Compound & Space group & System & Theory & Result \\
\hline
CdIr$_{2}$Sn$_{2}$ & P$\bar{3}$m1, #164 & biaxially strained by +1% in the (0001) plane & DFT-r2SCAN & lowest optical-branch frequency at the BZ center (negative for an imaginary mode) 68.69 cm-1 \\
LaAgSe$_{2}$ & P$\bar{4}$2$_{1}$m, #113 & - & r2SCAN+rVV10 & heat of formation -1.48 eV per atom \\
Ta$_{2}$Pd$_{3}$ & I4/mmm, #139 & W-for-Ta substitution, 1 out of 10 & PET-OMat-S (machine-learned potential) & energy of substitution 0.71 eV \\
Pb$_{2}$CdS$_{3}$ & P3m1, #156 & - & r2SCAN+rVV10 & total magnetic moment per atom 0.00 μB per atom \\